[PBE] Ge1 Si3 [P3m1]: volume of the conventional unit cell = 254.0 Å³, number of formula units Z = 3, volume per atom = 21.17 Å³
[r²SCAN+rVV10] Br5 Ce1 Pu1 [P2₁/m]: volume of the conventional unit cell = 441.1 Å³, number of atoms in the cell = 14, volume per atom = 31.51 Å³
[Stillinger-Weber (force field)] ordered HgS₀.₅Se₀.₂₅Te₀.₂₅ [I4̄2m]: volume of the conventional unit cell (16 atoms) = 445.1 Å³
[LDA] BSb [P42/mnm]: volume of the conventional unit cell = 145.8 Å³, number of atoms in the cell = 8, volume per atom = 18.22 Å³
[PET-OMat-S (machine-learned potential)] Cr1 Mo1 Sb4 [P2]: volume of the conventional unit cell (Z = 1) = 140.1 Å³
[r²SCAN0] Ba1 In2 La2 Se7 [Pbam]: volume of the conventional unit cell = 669.4 Å³, number of formula units Z = 2
[PBEsol] Pt1 Sn1 Y1 [P6̄2m]: volume of the conventional unit cell (Z = 3) = 190.0 Å³
[PBE0] As2 Ba1 Mn2 [I4/mmm]: volume of the conventional unit cell = 241.5 Å³, number of atoms in the cell = 10, volume per atom = 24.15 Å³
[r2SCAN] Li18 O36 Re1 Ta17 [Amm2]: volume of the conventional unit cell = 1368 Å³, number of formula units Z = 2
[PET-OMat-S (machine-learned potential)] Co7 Cu1 [Cmm2]: volume of the conventional unit cell (Z = 2) = 174.9 Å³
[MACE-MPA-0 (machine-learned potential)] Al2 O6 Pb1 Zr1 [P4/mmm]: volume of the conventional unit cell (10 atoms) = 105.5 Å³, volume per atom = 10.55 Å³
[r²SCAN+rVV10] Sb1 Te2 [C2/m]: volume of the conventional unit cell (12 atoms) = 398.5 Å³
[PBEsol] As4 In3 Tl1 [P3m1]: volume of the conventional unit cell (Z = 1) = 229.8 Å³
[r2SCAN] Ge3 Ni7 Si1 [P6̄m2]: volume of the conventional unit cell (11 atoms) = 130.3 Å³, volume per atom = 11.84 Å³
[r²SCAN+rVV10] B5 Ga3 N6 Sb2 [Pm]: volume of the conventional unit cell = 213.7 Å³, number of atoms in the cell = 16
[PBEsol] ordered Mg₀.₄Cd₀.₄Hg₀.₂Se₀.₂Te₀.₈ [Cm]: volume of the conventional unit cell = 651.5 Å³, number of atoms in the cell = 20, volume per atom = 32.57 Å³
[r2SCAN] Ag9 Cu1 [Pmmm]: volume of the conventional unit cell = 167.4 Å³, number of formula units Z = 1
[PET-OMat-S (machine-learned potential)] Hg1 P1 Sb1 Zn2 [P4mm]: volume of the conventional unit cell = 127.4 Å³, number of formula units Z = 1
[r2SCAN] As1 Mn3 [I4mm]: volume of the conventional unit cell (Z = 2) = 113.7 Å³
[r2SCAN] Al4 Cu2 La1 [Pnma]: volume of the conventional unit cell (Z = 4) = 497.0 Å³
[PBE] Al1 Au1 Sc1 [F4̄3m]: volume of the conventional unit cell = 254.4 Å³, number of formula units Z = 4, volume per atom = 21.20 Å³
[r²SCAN+U] Co1 O4 Ru1 [I4₁md]: volume of the conventional unit cell (24 atoms) = 229.2 Å³
[SevenNet-l3i5 (machine-learned potential)] Al1 Ti1 [P6̄m2]: volume of the conventional unit cell = 33.26 Å³, number of atoms in the cell = 2, volume per atom = 16.63 Å³
[optB88-vdW] ε-TaN [P6̄2m]: volume of the conventional unit cell (Z = 3) = 68.47 Å³